Simulation summary

Calculations on orthorhombic Sc4B3Bi [Cmmm, orthorhombic] with DFT (r2SCAN) (remark: the magnetic order is undecided) yield a net magnetic moment of 1.1 μB/formula unit.
With DFT (r2SCAN), we obtain for CsCd4As3 [P4/mmm] a net magnetic moment of 0.00 μB/formula unit.
Calculations on Ba5SrO6 [Cmmm] with hybrid DFT (HSE06) yield a net magnetic moment of 0.00 μB/formula unit.
Calculations on tetragonal FeNi4 [I4/m, tetragonal] with DFT (PBEsol) yield a net magnetic moment of 5.10 μB/formula unit.
With DFT (r2SCAN), we obtain for orthorhombic TiNiAs [Pnma, orthorhombic] a net magnetic moment of 0.00 μB/formula unit.
With PBE+U, we obtain for tetragonal MgGdP2 [I4_1/amd, tetragonal] a net magnetic moment of 0.00 μB/formula unit.
Calculations on triclinic PdV2O6 [P-1, triclinic] with DFT (r2SCAN) yield a net magnetic moment of 0.00 μB/formula unit.
With r²SCAN+rVV10, we obtain for orthorhombic Ta3MoSiP3 [Pmm2, orthorhombic] a net magnetic moment of 0.00 μB/formula unit.
With r²SCAN+rVV10, we obtain for trigonal Cs4MnZr2Cl12 [P3m1, trigonal] (remark: the magnetic order is undecided) a net magnetic moment of 0.00 μB/formula unit.
With DFT (r2SCAN), we obtain for trigonal Pt3Be2 [P-3m1, trigonal] a net magnetic moment of 0.00 μB/formula unit.
Calculations on hexagonal MnPdGa [P6_3/mmc, hexagonal] with r²SCAN+rVV10 yield a net magnetic moment of 4.04 μB/formula unit.
Calculations on Na4FeO4 [P-1] with r²SCAN+rVV10 yield a net magnetic moment of 0.00 μB/formula unit.
With DFT (r2SCAN), we obtain for trigonal Ta3VMn8 [P3m1, trigonal] (remark: the magnetic order is undecided) a net magnetic moment of 0.00 μB/formula unit.
With r²SCAN+rVV10, we obtain for LiGdSe2 [R-3m] a net magnetic moment of 0.00 μB/formula unit.
With hybrid DFT (HSE06), we obtain for cubic MnCdAl4O8 [F-43m, cubic] (remark: another spin order may be lower) a net magnetic moment of 5.00 μB/formula unit.
Calculations on LuScIr2 [P4/mmm] with DFT (r2SCAN) yield a net magnetic moment of 0.00 μB/formula unit.
Calculations on rhombohedral FeAl3C3 [R3m, rhombohedral] with DFT (r2SCAN) yield a net magnetic moment of 0.00 μB/formula unit.
With DFT (PBEsol), we obtain for rhombohedral TiV2RuO6 [R3, rhombohedral] (remark: another spin order may be lower) a net magnetic moment of 3.99 μB/formula unit.
Calculations on α-MoB2 [P6/mmm] with DFT (r2SCAN) yield a net magnetic moment of 0.00 μB/formula unit.
With r²SCAN+rVV10, we obtain for tetragonal Nb2Se [P4/nmm, tetragonal] a net magnetic moment of 0.00 μB/formula unit.
With DFT (r2SCAN), we obtain for monoclinic Sc2Pt3Al9 [C2/c, monoclinic] a net magnetic moment of 1.03 μB/formula unit.
With r²SCAN+rVV10, we obtain for monoclinic Ba2AcN2Cl [Cm, monoclinic] a net magnetic moment of 0.00 μB/formula unit.
With DFT (r2SCAN), we obtain for monoclinic Cs4K2Ti2O7 [P2_1/c, monoclinic] a net magnetic moment of 0.00 μB/formula unit.
Calculations on tetragonal Hf2Pt3 [I4/mmm, tetragonal] with DFT (r2SCAN) yield a net magnetic moment of 0.00 μB/formula unit.
With DFT (r2SCAN), we obtain for hexagonal Ti7Al [P-6m2, hexagonal] a net magnetic moment of 0.00 μB/formula unit.
Calculations on cubic K5(CN2)3 [Im-3m, cubic] with DFT (r2SCAN) yield a net magnetic moment of 1.00 μB/formula unit.
Calculations on monoclinic Au3Co2NiO6 [C2/m, monoclinic] with AM05 (remark: not the ground state) yield a net magnetic moment of 0.96 μB/formula unit.
With r²SCAN+rVV10, we obtain for tetragonal CaGeTe2 [P4/mmm, tetragonal] a net magnetic moment of 0.00 μB/formula unit.
With DFT (r2SCAN), we obtain for orthorhombic Li2Y14SnSi15 [Pmm2, orthorhombic] a net magnetic moment of 0.00 μB/formula unit.
Calculations on YCuSi [P63/mmc] with DFT (r2SCAN) yield a net magnetic moment of 0.00 μB/formula unit.
Calculations on rock-salt CrN [Fm-3m] with DFT (PBE) (remark: not the ground state) yield a net magnetic moment of 2.49 μB/formula unit.
With hybrid DFT (HSE06), we obtain for tetragonal K2NiBr5 [I4mm, tetragonal] (remark: another spin order may be lower) a net magnetic moment of 1.00 μB/formula unit.